DFT results

According to DFT (r2SCAN), ScCo2SiC (Cmcm) has an elastic constant C11 of 290 GPa, an elastic constant C12 of 155 GPa, an elastic constant C13 of 121 GPa, an elastic constant C22 of 345 GPa, an elastic constant C23 of 102 GPa and an elastic constant C33 of 376 GPa.

At the HSEsol level, tetragonal GaNi₉Sc₂ (P4/mmm, tetragonal) (-2.4% biaxial strain parallel to (001)) (remark: doubtful: the cells may be in different spin or electronic states, so their differences needn't come from the stated change) shows an atomic volume of 11.5 Å^3/atom.

According to r2SCAN+rVV10, cubic VPd₃Se₄ (P-43m, cubic) has an orbital-resolved DOS at E_F for Pd 4d (eV⁻¹ per Pd atom) of 0.95, an orbital-resolved DOS at E_F for V 3d (eV⁻¹ per V atom) of 1.15 and an orbital-resolved DOS at E_F for Se 4p (eV⁻¹ per Se atom) of 0.83.

According to r2SCAN+rVV10, lead (111)/Al-terminated vanadium aluminum carbide (0001) (211 MAX structure) has an interface separation energy of 1.33 J/m2, a metal–substrate work of adhesion W_a (not exceeding 2σ_metal) of 0.931 J/m2, a contact angle (CA) of 0 degrees and an interface spacing of 2.67 angstrom.

At the r2SCAN+SOC level, orthorhombic CdNaSb (Pnma, orthorhombic) (remark: The undoped crystal's own electrons and holes change the coefficient by 10 μV/K or more up to 10¹⁸ per cm³ at 300 K, up to 10¹⁹ at 600 K and up to 10²⁰ at 900 K, and the second set's often at heavier doping and lower temperature too. Those values, of which some even have their sign reversed, hang on the gap, and on giving electrons and holes the same relaxation time. r2SCAN usually makes a gap too narrow. HSE06 gives these bands a gap of 0.43 eV) shows an undoped electrical conductivity over relaxation time along the c axis at 300 K of 0.017 ×10¹⁸ per Ω m s, an undoped electrical conductivity over relaxation time along the c axis at 600 K of 0.53 ×10¹⁸ per Ω m s and an undoped electrical conductivity over relaxation time along the c axis at 900 K of 2.1 ×10¹⁸ per Ω m s.

At the r2SCAN+rVV10 level, triclinic SnK₂Se₃ (P-1, triclinic) shows an atomic volume of 32.5 Å^3/atom.

At the hybrid DFT (HSE06) level, rhombohedral NbAu₃SeTe₃ (R3m, rhombohedral) shows a theoretical E_g of 1.54 eV.

According to DFT (r2SCAN), tetragonal Ag₄SO₄ (I-42m, tetragonal) has a 450 nm reflectance of 15 %, a 550 nm reflectance of 24 %, a 633 nm reflectance of 41 % and a 650 nm reflectance of 42 %.

At the MACE-MPA-0 (machine-learned potential) level, cubic V₉Mn₃Si₄ (Pm-3m, cubic) (remark: doubtful: the cell and its end members may not have kept one structure) shows a ΔE_mix vs. Fm-3m Mn₃Si and Fm-3m V₃Si of 32.78 meV/atom.

At the DFT (r2SCAN) level, hexagonal PdHf₆Se₂ (P-62m, hexagonal) shows a shortest Hf–Pd bond length of 2.63 angstrom and a shortest Hf–Se bond length of 2.81 angstrom.

At the r2SCAN+rVV10 level, amorphous Si44H33N23 at 2.417 g/cm³ (remark: a learned potential made the glass; this method failed its lab check; its conductivities tend to be low) shows a vibrational thermal conductivity at 600 K in the Allen–Feldman model of 0.915 W m⁻¹ K⁻¹.

At the DFT (r2SCAN) level, orthorhombic PdTh (Pnma, orthorhombic) shows a modulus of rigidity of 18.5 GPa, a Young's modulus E of 52.4 GPa, a Poisson's ratio of 0.42, a density of 11.5 g/cm^3, a bulk modulus (K) of 105 GPa and an A_U of 0.61.

According to r2SCAN+U, monoclinic NaGe₂VO₆ (C2/c, monoclinic) has an E_form of -2.14 eV per atom.

At the r2SCAN+SOC level, triclinic NaBaP₃O₉·3H₂O (P-1, triclinic) shows a valence-band spin splitting Δ_v of 0.00 meV, a valence-band spin-splitting coefficient α of 0.00 eV Å, a conduction-electron spin splitting of 0.00 meV and a conduction-band spin-splitting coefficient α of 0.00 eV Å.

At the DFT (r2SCAN) level, the (11-20) surface of Pb3CdSnS5 (R3m) (6.1 Å film) shows a theoretical E_g^dir of 0.640 eV.

At the DFT (r2SCAN) level, tetragonal Sn₃AlPd₄Ca₂ (P-4m2, tetragonal) shows a Ca-site V_zz of 0.78 ×10²¹ V/m², an EFG asymmetry parameter η at the Ca site of 0.49, a magnitude of e²qQ/h at the Ca site of 0.767 MHz, a max. NQR freq. (Ca) of 0.160 MHz, an Al-site V_zz of -0.87 ×10²¹ V/m² and an EFG asymmetry parameter η at the Al site of 0.00.

According to r2SCAN+rVV10, monoclinic H₆O₂ZrF₆ (C2/c, monoclinic) has an elastic constant C46 of 7.3 GPa.

According to DFT (r2SCAN), a sheet of SnPS3 (R-3) (1 layer) has a surface IP of 5.94 eV.

According to PET-OMAD-S (machine-learned potential), tetragonal Rh₂BaP₂ (I4/mmm, tetragonal) (remark: without LO-TO splitting) has an ω_max(Γ) of 363 cm^-1.

According to DFT (r2SCAN), SrCaZnP2 (Cmc21) has a bulk modulus K of 46 GPa.

At the r2SCAN+U, scaled to measurement level, SrZn2O3 (Immm) shows a photoluminescence (PL) emission energy of divalent manganese from r2SCAN with a Hubbard U correction of 1.69 eV.

At the DFT (r2SCAN) level, Sr2ZnTaO6 (C2/m) shows a magnitude of e²qQ/h at the Zn site of 0.778 MHz, a max. NQR freq. (Zn) of 0.221 MHz, a Ta-site V_zz of 2.29 ×10²¹ V/m², an EFG asymmetry parameter η at the Ta site of 0.86, a magnitude of e²qQ/h at the Ta site of 176 MHz and a max. NQR freq. (Ta) of 34.7 MHz.

At the hybrid DFT (HSE06) level, a sulfur–scandium defect pair (S_{C}–Sc_{Si}) in 4H-SiC (remark: shallow levels aren't counted) shows a lowest-energy charge state throughout the bandgap of 1 e.

According to DFT (r2SCAN), orthorhombic Al₁₉Ni₅U₃ (Cmcm, orthorhombic) has a Bader volume averaged over U sites of 22.8 Å³, a Bader volume averaged over Ni sites of 27.2 Å³ and a Bader volume averaged over Al sites of 12.2 Å³.

According to DFT (r2SCAN), cubic Pd₂₄IrCo₇ (Pm-3m, cubic) has a density of 11.44 g/cm^3, an energy above the convex hull of competing phases of 37 meV/atom, a cohesive energy per atom of 4.32 eV per atom and an electronic density of states at the Fermi level N(E_F) of 0.76 per eV per atom.

At the DFT (r2SCAN) level, orthorhombic ZrBiAgS₄ (Imma, orthorhombic) (T/K = 300) shows a cubic force at classical thermal amplitudes (% of harmonic) of 21, a four-phonon percentage of the total scattering rate of heat-carrying phonons of 14 and a 100 × κ_C/(κ_P + κ_C) of 13.

At the DFT (r2SCAN) level, triclinic Cd₅S₂Se₂Te (P1, triclinic) (remark: doubtful: the gap is so narrow that the bands may be inverted) shows a directionally averaged hole effective mass (harmonic mean) of 0.363 m_0.

According to DFT (r2SCAN), La2Ni3RuGe4 (P-4m2) has a density of electronic states at ε_F of 0.43 per eV per atom.

According to DFT (r2SCAN), tetragonal Ni₂HfB₂ (I4/mmm, tetragonal) has a Bader volume averaged over Hf sites of 11.4 Å³, a Bader volume averaged over Ni sites of 10.5 Å³ and a Bader volume averaged over B sites of 9.0 Å³.

At the r2SCAN+rVV10 level, Sr2AgSb2 (C2/m) shows an orbital-resolved DOS at E_F for Sr 4d (eV⁻¹ per Sr atom) of 0.042, an orbital-resolved DOS at E_F for Ag 4d (eV⁻¹ per Ag atom) of 0.005, an orbital-resolved DOS at E_F for Sb 5s (eV⁻¹ per Sb atom) of 0.005 and an orbital-resolved DOS at E_F for Sb 5p (eV⁻¹ per Sb atom) of 0.041.

At the DFT (r2SCAN) level, orthorhombic Au₇Rb₃ (Cmmm, orthorhombic) shows a density of 9.85 g/cm^3, an energy above the convex hull of competing phases of -24 meV/atom, a cohesive energy per atom of 2.93 eV per atom and an electronic density of states at the Fermi level N(E_F) of 0.21 per eV per atom.

According to DFT (r2SCAN), cubic HoB₆ (Pm-3m, cubic) has an atomic volume of 9.7 Å^3/atom.